Calculated properties

r2SCAN gives PtPdMnO₆ in P3̄1c a Curie-Weiss temperature θ_CW of -137 K.
MACE-MPA-0 (machine-learned potential) predicts that Cu₃SrO₄ in Cmmm (-1.5% uniaxial strain parallel to [010]) has a lowest optical phonon frequency at Γ (imaginary shown as negative) of 84.35 cm-1.
r2SCAN predicts that PdMnAs₂ in Pmn2₁ has a Mn magnetic moment of 3.68 μB.
r2SCAN gives WC-type CrC in P6̄m2 a B_0 of 362 GPa.
r2SCAN+rVV10 and r2SCAN predicts that Ag₂SiTe₂Se in Cmc2₁ has a 44 component of the elastic stiffness tensor in Voigt notation of 10.4 GPa, a 55 component of the elastic stiffness tensor in Voigt notation of 14.0 GPa and a 66 component of the elastic stiffness tensor in Voigt notation of 13.0 GPa.
optB88-vdW gives PtTe₅ in Cmmm (under 4.5 GPa pressure) a lowest optical phonon frequency at Γ (imaginary shown as negative) of 22.15 cm-1.
r2SCAN predicts that MgSc₂ in I4/mmm has an atomic volume of 24.1 Å³ per atom.
r2SCAN predicts that Mn₂MoB₄ in Immm has a 400–700 nm absorption cross section per volume of a sphere in water in the small-particle limit of 13 μm²/μm³ and a 700–1350 nm absorption cross section per volume of a sphere in water in the small-particle limit of 5.0 μm²/μm³.
PBEsol gives MgBiO3 in R-3 a lowest optical phonon frequency at Γ (imaginary shown as negative) of 97.20 cm-1.
r2SCAN gives PdIrCa₄ in C2/c an orbital-resolved DOS at E_F for Ca 3d (eV⁻¹ per Ca atom) of 0.29, an orbital-resolved DOS at E_F for Ir 5d (eV⁻¹ per Ir atom) of 0.18 and an orbital-resolved DOS at E_F for Pd 4d (eV⁻¹ per Pd atom) of 0.060.
PET-MAD-S 1.6 (machine-learned potential) predicts that Al₃In₄P₅As₂ in R3m (+1% uniaxial strain parallel to [112̄0]) has an atomic volume of 24.2 Å³ per atom.
r2SCAN+rVV10 gives UY₃Tl₄Te₈ in R3̄m an average electron effective mass of 0.84 m_0.
r2SCAN + SOC predicts that electrons in Ba4Zr3O10 in I4/mmm has a Seebeck coefficient at 300 K and a carrier concentration of 1e+18 cm⁻³ of -482 μV K⁻¹, a Seebeck coefficient at 300 K and a carrier concentration of 1e+19 cm⁻³ of -286 μV K⁻¹, a Seebeck coefficient at 300 K and a carrier concentration of 1e+20 cm⁻³ of -109 μV K⁻¹ and a Seebeck coefficient at 300 K and a carrier concentration of 1e+21 cm⁻³ of -44 μV K⁻¹.
evGW0 predicts that Mo₄Y₂O₁₅ in P2₁/c (at the r²SCAN equilibrium geometry) has a calculated smallest direct gap of 6.18 eV.
r2SCAN gives PtMnMgO₆ in P3̄1c an atomic volume of 9.8 Å³ per atom.
r2SCAN with HSE06 band edges predicts that the S self-interstitial (Sᵢ) in Sc₂ZnS₄ in Fd3̄m (under the most favorable growth conditions for the defect) has a formation energy at the VBM for charge state +2 of 1.19 eV, a formation energy at the VBM for charge state +1 of 1.43 eV and a formation energy at the VBM for charge state 0 of 1.87 eV.
r2SCAN predicts that the (0 0 1) surface plane of CoPrB in P4/nmm (remark: on (001), next to Pr) has a NH₃ dissociation barrier relative to the adsorbed molecule at the r2SCAN level of 0.93 eV, a dissociative adsorption barrier of gas-phase NH₃ (r2SCAN) of 0.34 eV, a r2SCAN final-state (FS) energy of NH₃ split into neighbouring adsorbates of -1.58 eV and an energy of the NH₃ dissociation transition state with the r2SCAN functional of 0.337 eV.
r2SCAN predicts that SnAgTi₆ in P6̄m2 has a maximum spin moment within an atomic sphere of 1.12 μB.
r2SCAN+rVV10 gives HgIn(112̄0) deposited on Mo₂GaC(101̄0) a work of interfacial separation of 1.64 J m-2, a shortest interfacial contact distance of 2.50 angstrom and a contact potential of -0.25 eV.
r2SCAN+rVV10 predicts that GeS(100) deposited on RbLuSe₂(112̄0) has a work of interfacial separation of 0.415 J m-2, a shortest interfacial contact distance of 2.68 angstrom and an interface dipole of 0.769 eV.
r2SCAN+rVV10 gives SnHPO₄ in P2₁/c a DOS effective mass m*_DOS (holes) of 1.5 m_0, a N_V (300 K) of 4.7e+19 per cm³ and a splitting of the top two valence bands of 0.23 eV.
r2SCAN+rVV10 gives FrAtCl₂ in R3̄m an ab-plane effective electron mass of 2.1 m_0 and an electron effective mass along [001] of 0.41 m_0.
HSE06 predicts that PdCoSrO₆ in P3̄1m (+2% uniaxial strain parallel to [0001]) (remark: doubtful) has a net spin moment of 0.11 Bohr magnetons per atom.
HSE06 + SOC predicts that Al₂Ru in I4/mmm has a thermopower S (undoped, a direction, 300 K) of 390 μV K⁻¹, a thermopower S (undoped, a direction, 600 K) of 212 μV K⁻¹, a thermopower S (undoped, a direction, 900 K) of 158 μV K⁻¹, a Seebeck coefficient S_c of the undoped material at 300 K of 599 μV K⁻¹, a Seebeck coefficient S_c of the undoped material at 600 K of 310 μV K⁻¹ and a Seebeck coefficient S_c of the undoped material at 900 K of 222 μV K⁻¹.